* tetragonal PdNi5 (space group P4/mmm): LDA computed band gap 0.00 eV